First-principles data

MgPtSn in F-43m, (111) surface, slab: large by the study of adsorption in BEEF-vdW (on RPBE's structures) → BEEF-vdW ensemble uncertainty in the O adsorption energy 0.75 eV, BEEF-vdW ensemble spread in ΔE_ads(CO) 0.19 eV, standard deviation of E_ads(O) − E_ads(CO) over the BEEF-vdW ensemble 0.92 eV
Hf₂Si in I4/mcm, (211)-oriented surface by the study of adsorption in BEEF-vdW (on RPBE's structures) → BEEF-vdW ensemble uncertainty in the O adsorption energy 0.30 eV
MnFeCo₂P₂ in Pmc2₁, (102)-oriented surface by the study of adsorption in BEEF-vdW (on RPBE's structures) → BEEF-vdW ensemble uncertainty in the O adsorption energy 0.27 eV
Fe5Ni3 in P4/mmm, (104) surface, slab: large by the study of adsorption in BEEF-vdW (on RPBE's structures) → BEEF-vdW ensemble uncertainty in the O adsorption energy 0.21 eV